With r2SCAN+D4, we obtain for sodium cadmium chloride (Na2CdCl4) (Cmmm, orthorhombic) (cell parameters taken from Na2CdBr4) a lowest optical phonon frequency at Γ (imaginary shown as negative) of 59.22 1/cm, a mean electronic dielectric constant ε_∞ of 2.438 and a mean long-wavelength refractive index of 1.562.
Calculations on MoCo3 intermetallic (I4/mmm, tetragonal) (cell parameters taken from MoPt3) with SevenNet-0 (machine-learned potential) yield a lowest optical phonon frequency at Γ (imaginary shown as negative) of -123.0 1/cm.
With DFT (PBEsol), we obtain for Cd2MgSe2Te (Immm, orthorhombic) a lowest optical phonon frequency at Γ (imaginary shown as negative) of 35.34 1/cm.
With SevenNet-0 (machine-learned potential), we obtain for Y3Ni2AgAl3 (P-62m) a lowest optical phonon frequency at Γ (imaginary shown as negative) of 74.06 1/cm.
With DFT (PBEsol), we obtain for Al4Bi3Ga2P3 (P-4m2, tetragonal) a lowest optical phonon frequency at Γ (imaginary shown as negative) of 32.05 1/cm, a κ_l,avg (300 K) of 10.69 W/m-K, a κ_lat ⊥ c at room temperature of 12.78 W/m-K, a lattice thermal conductivity parallel to c (300 K) of 6.509 W/m-K and an average lattice thermal conductivity of the isotopically pure crystal at room temperature of 10.73 W/m-K.
Calculations on CaKO4RbSn (P2/m, monoclinic) (biaxially strained by -1.5% in the (001) plane) with DFT (PBEsol) yield a lowest optical phonon frequency at Γ (imaginary shown as negative) of 77.55 1/cm, a mean electronic dielectric constant ε_∞ of 3.725 and a mean long-wavelength refractive index of 1.930.
With MACE-MPA-0 (machine-learned potential), we obtain for TiFe3 intermetallic (Pm-3m, cubic) a lowest optical phonon frequency at Γ (imaginary shown as negative) of 162.2 1/cm.
With MACE-MPA-0 (machine-learned potential), we obtain for Cd2Si2PSb3 (C2) a lowest optical phonon frequency at Γ (imaginary shown as negative) of 35.99 1/cm.
With MACE-MPA-0 (machine-learned potential), we obtain for Hg5S4Se (R3m) a lowest optical phonon frequency at Γ (imaginary shown as negative) of 17.65 1/cm.
With MACE-MPA-0 (machine-learned potential), we obtain for CGeSc2 (P6_3/mmc, hexagonal) a lowest optical phonon frequency at Γ (imaginary shown as negative) of 68.22 1/cm.
With SevenNet-l3i5 (machine-learned potential), we obtain for Hf5Cd intermetallic (P4/mmm, tetragonal) (-1% [100] uniaxial strain) a lowest optical phonon frequency at Γ (imaginary shown as negative) of 38.73 1/cm.
Calculations on BaMg2Cu2 (I4/mmm) (on the lattice of CaMg2Cu2) with hybrid DFT (HSE06) yield a lowest optical phonon frequency at Γ (imaginary shown as negative) of 109.3 1/cm.